Calculated properties

With hybrid DFT (HSE06), we obtain for O-site S (SO) in GeO$_{2}$ glass (⟨…⟩ over sites) (remark: this method missed its lab check; a learned potential made the glass; only 2 of 6 sites gave a value) a vertical level above valence band (charge +2 to +1) of 4.00 eV and a vertical level below conduction band (charge +2 to +1) of 1.14 eV.

Calculations on interstitial Cl in amorphous Al3O3N (mean over sites) with hybrid DFT (HSE06) (remark: this method missed its lab check in oxides; a learned potential made the glass) yield a vertical level above valence band (charge 0 to -1) of 3.36 eV and a vertical level below conduction band (charge 0 to -1) of 1.34 eV.

With hybrid DFT (HSE06), we obtain for interstitial Au (Au$_{\mathrm{i}}$) in HfO$_{2}$ glass (⟨…⟩ over sites) (remark: this method missed its lab check; a learned potential made the glass) a vertical level above valence band (charge 0 to -1) of 4.15 eV, a vertical level below conduction band (charge 0 to -1) of 1.50 eV, a vertical level above valence band (charge -1 to 0) of 1.87 eV and a vertical level below conduction band (charge -1 to 0) of 3.79 eV.

With hybrid DFT (HSE06), we obtain for Tl on Al's site in amorphous Al2O3 (mean over sites) (remark: this method missed its lab check; a learned potential made the glass; only 1 of 6 sites gave a value) a vertical level above valence band (charge 0 to +1) of -0.47 eV and a vertical level below conduction band (charge 0 to +1) of 5.91 eV.

Calculations on N-site S (SN) in SiN$_{1.333}$ glass (⟨…⟩ over sites) with hybrid DFT (HSE06) (remark: this method missed its lab check in oxides; a learned potential made the glass; only 3 of 6 sites gave a value) yield a vertical level above valence band (charge +1 to 0) of 3.85 eV, a vertical level below conduction band (charge +1 to 0) of 0.42 eV, a vertical level above valence band (charge 0 to +1) of 1.39 eV, a vertical level below conduction band (charge 0 to +1) of 2.89 eV, a vertical level above valence band (charge 0 to -1) of 3.94 eV and a vertical level below conduction band (charge 0 to -1) of 0.34 eV.

Calculations on N on O's site in amorphous InGaZnO4 (mean over sites) with hybrid DFT (HSE06) (remark: this method missed its lab check; a learned potential made the glass; only 3 of 6 sites gave a value) yield a vertical level above valence band (charge 0 to +1) of 0.14 eV and a vertical level below conduction band (charge 0 to +1) of 2.63 eV.

With hybrid DFT (HSE06), we obtain for Zr on Al's site in amorphous LaAlO3 (mean over sites) (remark: this method missed its lab check; a learned potential made the glass; only 1 of 6 sites gave a value) a vertical level above valence band (charge 0 to -1) of 5.85 eV and a vertical level below conduction band (charge 0 to -1) of -0.48 eV.

With hybrid DFT (HSE06), we obtain for an Al vacancy (VAl) in AlN glass (⟨…⟩ over sites) (remark: this method missed its lab check in oxides; a learned potential made the glass) a vertical level above valence band (charge -2 to -3) of 2.85 eV, a vertical level below conduction band (charge -2 to -3) of 0.68 eV, a vertical level above valence band (charge -3 to -2) of 1.00 eV and a vertical level below conduction band (charge -3 to -2) of 2.53 eV.